First-principles data

At the r²SCAN+rVV10 shifted to the HSE06 gap level, YAuGeTe3 (space group P2_1/m, no. 11) shows a zero-frequency electronic refractive index of 3.84, an ion-clamped dielectric constant of 14.8, a refractive index n (λ = 589 nm) of 4.87, a birefringence Δn at long wavelengths of 0.687, a refractive-index anisotropy at 589 nm of 1.083 and a lowest photon energy with direct absorption coefficient α_dir ≥ 1 μm⁻¹ of 1.07 eV.

At the r2SCAN level, NaHgIn4 (space group Cmmm, no. 65) shows a ρ of 7.43 g/cm³, an energy above the lowest-energy combination of other phases of 28 meV/atom, a cohesive energy of the solid of 1.97 eV per atom and a N(E_F) of 0.36 per eV per atom.